Computed values

At the self-consistent phonons (a learned potential corrected by r2SCAN, on DFT's structure as the potential relaxed it when warm) level, tetragonal Cs₂PbSi (space group I-42d) (temperature: 300) shows a minimum static SCPH frequency in the supercell at 300 K with a machine-learned potential corrected to r2SCAN of 14 cm⁻¹, a static frequency of the softest cell-doubling mode at 300 K (SCPH, r2SCAN-corrected potential) of 14 cm⁻¹, a static frequency of the lowest Γ-point optical phonon at 300 K from SCPH with an r2SCAN-corrected potential of 22 cm⁻¹, a lowest optical phonon frequency at q = 0 in the static limit, if the mode is polar, at 300 K from SCPH with a machine-learned potential corrected to r2SCAN of 22 cm⁻¹, an anharmonicity measure σ including zero-point motion at 300 K from SCPH with an r2SCAN-corrected potential of 0.28 and a vibrational free energy at 300 K from SCPH with an r2SCAN-corrected potential of -86.2 meV atom⁻¹.
According to self-consistent phonons (a learned potential corrected by r2SCAN, on DFT's structure as the potential relaxed it when warm), trigonal CaLaAgF₆ (space group P3) (temperature: 300) has a minimum static SCPH frequency in the supercell at 300 K with a machine-learned potential corrected to r2SCAN of 2 cm⁻¹, a static frequency of the softest cell-doubling mode at 300 K (SCPH, r2SCAN-corrected potential) of 6 cm⁻¹, a static frequency of the lowest Γ-point optical phonon at 300 K from SCPH with an r2SCAN-corrected potential of 2 cm⁻¹, a lowest optical phonon frequency at q = 0 in the static limit, if the mode is polar, at 300 K from SCPH with a machine-learned potential corrected to r2SCAN of 2 cm⁻¹, an anharmonicity measure σ including zero-point motion at 300 K from SCPH with an r2SCAN-corrected potential of 0.32 and an equilibrium volume at 300 K (SCPH, r2SCAN-corrected MLIP) of 14.01 Å3/atom.